Computed values

We ran PET-OMat-S (machine-learned potential) on YAg₂B₂C (space group I4/mmm) (remark: without LO-TO splitting) and found that its highest zone-center phonon is 1455 cm⁻¹. We ran DFT-r2SCAN on Ti₃Be₅ (space group P4/mmm) and found that its largest atomic moment is 0.56 μB, its magnetisation is 0.08 T, its size of the spin polarisation at Fermi level is 5 % and its lead of parallel spins over the best other order is -6 meV per magnetic atom. We ran r²SCAN+rVV10 on BaPt(CN)4 (space group P4/mmm) and found that its magnetic moment is 0.00 μB per atom. We ran r²SCAN+rVV10 on Cu₅Se₂S₁₀ (space group P2/m) and found that its magnetic moment is 0.00 μB per atom. When a free-standing 2D crystal of zirconium triselenide (ZrSe₃) (space group P2₁/m) (1 layer) is calculated with rev-vdW-DF2, the surface electron affinity is 5.11 eV. We ran DFT (LDA) on WSiGe (space group Cmmm) (1 + 1 superlattice) and found that its bulk modulus is 219 GPa. We ran r²SCAN+U+rVV10 on TiIBr2 (space group C2/m) and found that its largest atomic moment is 0.89 μB, its magnetisation is 0.00 T and its lead of parallel spins over the best other order is -1 meV per magnetic atom. When thallium pertechnetate (TlTcO₄) (space group I4₁/a) is calculated with DFT-r2SCAN, the magnetic moment is 0.00 μB per atom.